r²SCAN gives NaCaIrH6 (space group F-43m) (at T = 300 K) a lattice thermal conductivity κ_L of 8.7 W m⁻¹ K⁻¹, a phonon thermal conductivity of the isotopically pure crystal of 8.8 W m⁻¹ K⁻¹, a κ_L at 100 nm grain size of 5.6 W m⁻¹ K⁻¹, a lattice thermal diffusivity α_L of 4.4 mm²/s and a C_V per unit volume of 1.97 MJ/(m³ K).
r2SCAN+U+rVV10 gives MnAuBr6 (space group C2/m) an average manganese spin moment with its induced spin polarisation included of 4 μ_B.
r2SCAN+rVV10 predicts that C7H14CdN2O11P2 (space group P-1) has a calculated energy band gap of 2.91 eV.
r²SCAN gives Zn3N2 (space group C2/m) a B_0 of 125 GPa.
r²SCAN predicts that Li2Fe2W3O12 (100) (space group Pbcn) has a CO adsorption energy with the functional used in this calculation of -0.46 eV.
r2SCAN shifted to the HSE06 gap predicts that NaBiO2 (space group C2/c) has a zero-frequency electronic refractive index of 2.21, an ion-clamped dielectric constant of 4.87, an index of refraction n for 589 nm light of 2.35, a zero-frequency electronic birefringence Δn(0) of 0.124, a Δn at 589 nm of 0.145 and a direct absorption onset at α = 1 μm⁻¹ of 2.69 eV.
r2SCAN+U gives SrCr2O7 (space group P42/nmc) a calculated density of 3.38 g/cm³ and an E_hull (compound itself excluded from the hull) of 9 meV atom⁻¹.
r²SCAN gives Pt2Au3Zn4 (space group C2/m) a mean Bader effective charge Q_B of Pt of -0.66 e, a mean Bader effective charge Q_B of Au of -0.42 e and a mean Bader effective charge Q_B of Zn of 0.65 e.
r2SCAN + SOC predicts that BaAg2SiSe4 (space group I222) (remark: The undoped crystal's own electrons and holes change the coefficient by 10 μV/K or more up to 10¹⁸ per cm³ at 900 K, and the second set's often at heavier doping and lower temperature too. Those values hang on the gap, and on giving electrons and holes the same relaxation time. r2SCAN usually makes a gap too narrow. HSE06 gives these bands a gap of 1.23 eV) has a 600 K thermoelectric power (TEP) without doping of -163 μV/K and a 900 K thermoelectric power (TEP) without doping of -106 μV/K.
r²SCAN predicts that Rh3Pb2Se2 (space group R-3m) has an electron–phonon coupling constant λ of 0.48, a partial λ of the lowest three phonon branches relative to λ_tot of 27 %, a superconducting transition temperature of 0.60 K, an anisotropic T_c of 0.71 K, a critical temperature T_c estimated with McMillan's equation of 0.69 K and a Tc (Allen-Dynes) of 0.71 K.
HSE06 gives Sr3TiSn2O9 (space group P-3m1) a C33 of 308.2 GPa, a C44 of 108.6 GPa, a highest zone-center phonon frequency of the computed cell of 843.4 cm-1, a Poisson's ratio (Voigt–Reuss–Hill average) of 0.252, a longitudinal wave velocity of the polycrystalline aggregate of 7.258 km/s and a polycrystalline transverse sound velocity of 4.179 km/s.
r²SCAN predicts that Sn_{Ga} (5-fold site) in LaIrPtGa2 (space group Cmme) (site fraction 1/12) has a N(E) within ~0.4 eV of E_F of 0.506 states/eV per atom.
r2SCAN+U predicts that Ba2Cu2NiF12 (space group P-1) has an elastic stiffness constant C11 of 91.3 GPa, an elastic stiffness constant C12 of 49.4 GPa, an elastic stiffness constant C13 of 43.9 GPa, an elastic stiffness constant C22 of 121 GPa, an elastic stiffness constant C23 of 44.9 GPa and an elastic stiffness constant C33 of 75.9 GPa.
HSE06 predicts that Li2BeBr4 (space group I-42m) has a calculated direct gap E_g^dir of 6.25 eV, a calculated E_g^SOC of 6.13 eV and a calculated direct band gap with SOC of 6.13 eV.
r2SCAN with HSE06 band edges predicts that Cl_{O} in 2H-CuAlO2 (space group P63/mmc) (in the growth limit that most favours this defect) (remark: further charges may be stable) has a midgap formation energy of 4.51 eV.
r2SCAN+U+rVV10 gives CaVBr4 (space group C2/m) a mean Bader atomic volume of calcium of 13.3 Å³, a mean Bader atomic volume of vanadium of 12.7 Å³ and a mean Bader atomic volume of bromine of 36.6 Å³.
r²SCAN gives Sr2Pt4Sn3As (space group P-4m2) an electronic density of states at the Fermi level N(E_F) of 0.43 per eV per atom.
MS0 predicts that YCu4Zn2 (space group I4/mmm) ((001) plane strained biaxially by +0.75%) has a N(E) within ~0.2 eV of E_F of 0.452 states/eV per atom.
r2SCAN with HSE06's shift gives amorphous Ta90Pb10 oxide (remark: a learned potential made the glass) a calculated optical band gap E_g from the Tauc plot of 4.495 eV and a real part of the refractive index at 633 nm of 2.096.
r²SCAN gives YScPtCu (space group Amm2) an electric field gradient V_zz at Cu of 5.01 ×10²¹ V/m², an asymmetry parameter of the electric field gradient at Cu of 0.06, a magnitude of the Cu quadrupole coupling constant of 26.7 MHz and a Cu NQR frequency ν_NQR (highest line) of 13.3 MHz.
AM05 predicts that Lu substituting for Sc in wolframite-type ScTaO4 (space group P2/c) (1 in 4) has a calculated largest energy gap near the Fermi level of 4.106 eV and a calculated energy of the lowest unoccupied state relative to the highest occupied state of 4.106 eV.
r²SCAN gives Ti2AlC (space group R-3m) an intraband plasma frequency of 3.72 eV, a v_F,rms of 4.91 ×10⁵ m/s, a product of resistivity and mean free path of 17.6 ×10⁻¹⁶ Ω m², a smallest intraband plasma frequency of 1.96 eV, a maximum plasma frequency of 4.34 eV and a resistivity–mean free path product along the best axis of 12.9 ×10⁻¹⁶ Ω m².
r2SCAN+rVV10 predicts that Zr0.67Y0.26Si0.07O1.014N0.571 glass (remark: a learned potential made the glass) has a mass density (ρ) of 5.334 g/cm³, a Young's modulus of elasticity of 126.009 GPa, an average cation coordination of 5.926, an average distance between bonded atoms of 2.181 Å and a formation energy of -2.894 eV per atom.
r2SCAN+U gives CdMoF6 (space group R-3) an effective mass of holes in the a–b plane of 8.0 m_e and a hole mass parallel to the c-axis of 10 m_e.
SevenNet-l3i5 (machine-learned potential) predicts that ZnZrIrNi (space group F-43m) has a lowest optical phonon frequency at Γ (imaginary shown as negative) of 75.81 cm-1.
Ziman's formula (on r2SCAN's electron-phonon coupling, with PBEsol's spin-orbit correction) gives LuCu4Be (space group P-6m2) (spin-orbit: if heavy) a (1/ρ)(dρ/dT) of the phonon-limited resistivity at 300 K in r2SCAN with any SOC correction of 0.364 % per K.
r2SCAN+rVV10 predicts that MgAl2S4 on Bi2Te2S has an E_b of 12.58 meV Å⁻² and a van der Waals gap of 3.692 Å.
HSE06 + SOC predicts that the interface of In0.75Ga0.25As with In0.5625Ga0.4375As (substrate: InP(001)) has a conduction band offset ΔE_c (positive if lower in In0.75Ga0.25As) of 0.0977 eV, a valence band offset ΔE_v (positive if lower in In0.5625Ga0.4375As) of 0.0549 eV, a calculated band gap E_g of In0.75Ga0.25As of 0.448 eV and a calculated band gap E_g of In0.5625Ga0.4375As of 0.601 eV.
r²SCAN gives Ba2CaMg16 (space group R3m) a smallest magnesium–magnesium separation d_min of 3.06 Å, a shortest Ca–Mg bond length of 3.20 Å and a shortest Ba–Mg bond length of 3.57 Å.
r2SCAN+rVV10 gives KLiY2Cl8 (space group P2/m) a mean Bader effective charge Q_B of K of 0.85 e, a mean Bader effective charge Q_B of Li of 0.92 e, a mean Bader effective charge Q_B of Y of 2.19 e and a mean Bader effective charge Q_B of Cl of -0.77 e.
r2SCAN+rVV10 predicts that Cs2In2Br5 (space group Ima2) has a mean Bader effective charge Q_B of Cs of 0.87 e, a mean Bader effective charge Q_B of In of 0.88 e and a mean Bader effective charge Q_B of Br of -0.70 e.
r²SCAN gives KB5O7(OH)2 (space group P21/c) a 3p orbital population per K atom (occupied states) of 6.0, a DOS-weighted average of E − E_VBM over occupied K 3p states of -10.57 eV, a 1s orbital population per H atom (occupied states) of 0.4, a DOS-weighted average of E − E_VBM over occupied H 1s states of -6.54 eV, a 2p orbital population per B atom (occupied states) of 1.1 and a DOS-weighted average of E − E_VBM over occupied B 2p states of -4.66 eV.